First-principles data

r2SCAN + SOC predicts that C5H8LiNO4 in P1 has a magnitude of the valence-band spin splitting of 0.00 meV and a conduction-band spin splitting Δ_c of 0.00 meV.
DFT (r2SCAN) gives SrAl2TeO6 in C2/c an effective hole mass parallel to b of 3.5 m_e, a hole effective mass at 18° from the normal to the ab plane of 5.9 m_e and a hole effective mass at 18 degrees from the crystallographic a direction of 13 m_e.